Computed values

## AlCuCs2Cl6 (C2, monoclinic)
PBE results
density: 2.26 g/cm³
cohesive energy Ec: 3.32 eV per atom

## CaGa2N2 (P63/mmc)
DD-r2SCANH with spin-orbit coupling results
calculated VBM–CBM gap: 2.67 eV

## CuBaNaO3 (Cmcm, orthorhombic), gap: HSE06, wavelength: 675, thickness: 500
r2SCAN+rVV10 with independent particles and HSE06's gap, where absorption reaches 1 per μm results
remark: by direct transitions alone, 0.06 eV above the indirect gap
absorption onset (α = 1 μm⁻¹): 1.77 eV

## NiEr2Ge6 (Amm2, orthorhombic)
a learned potential, quasi-harmonic to first order, on a structure that the potential relaxed and DFT didn't results
average linear thermal expansion coefficient at 300 K (machine-learning potential): 13.5 ppm/°C
average Grüneisen parameter at 300 K from a machine-learning potential: 1.74
(∂P/∂T)_V at 300 K from a machine-learned interatomic potential: 3.69 MPa/K
MLIP-predicted coefficient of thermal expansion αa at 300 K: 18.8 ppm/°C
linear thermal expansion coefficient along the b axis at 300 K from a machine-learned potential: 14.7 ppm/°C
thermal expansion coefficient along the c axis at 300 K from a machine-learned potential: 6.8 ppm/°C

## Sn3Pt2RuSc3 (P-62m, hexagonal)
r2SCAN results
density: 9.54 g/cm³
energy relative to competing phases: -8 meV/atom
cohesive energy Ec: 5.33 eV per atom
total DOS at the Fermi energy: 0.39 per eV per atom

## Zr2CN (P4/mmm, tetragonal)
PET-OMAD-S (machine-learned potential) results
transverse elastic wave velocity in the polycrystal: 4.643 km/s
elastic Debye temperature θD: 664.5 K

## Al2IrRh (Fm-3m, cubic)
PBEsol results
formation energy from the elements: -1.01 eV per atom

## MgThSi (I4/mmm, tetragonal)
r2SCAN results
modulus of elasticity in shear: 56.6 GPa

## CoPa2O6 (I41/acd)
r2SCAN+U results
formation energy from the elements: -3.38 eV per atom

## AlMgB4 (P6/mmm, hexagonal)
r2SCAN results
solar absorptance αs (flat surface): 40 %
plasmonic FOM (−Re ε/Im ε) at 555 nm: 0.00
reflectivity R(λ = 555 nm): 43 %
light transmittance τv of a layer of thickness 10 nm under daylight illumination: 49 %
polarization-dependent reflectance difference (555 nm): 33 points
principal plasma energy ratio ħω_p,mid/ħω_p,max: 1

## TaH (tantalum monohydride) (P4/nmm, tetragonal)
r2SCAN results
lowest optical phonon frequency: 150 cm⁻¹
frequency of the highest optical mode at q = 0 neglecting LO–TO splitting: 1269 cm⁻¹
ν(H) with the other atoms fixed: 1228 cm⁻¹

## wurtzite aluminum nitride
LDA results
calculated Eg (direct): 4.408 eV
lab value: band gap = 6.0 eV (hexagonal)

## 4-µm-thick 3C-AlGaN2 drift layer with a doping concentration of 1 × 10¹⁶ cm⁻³
PBEsol results
ΔEf relative to the binaries: 16.0 meV/atom

## WMo (P4/nmm)
MS2 results
N(E) within ~0.2 eV of EF: 0.497 states/eV per atom

## NiK2P2 (Cmcm, orthorhombic)
r2SCAN, of the electrons alone, at long wavelengths results
birefringence δ: 0.918
refractive index (RI): 2.720

## IrSbSe (Pca21, orthorhombic)
r2SCAN results
net spin moment: 0.00 μB/atom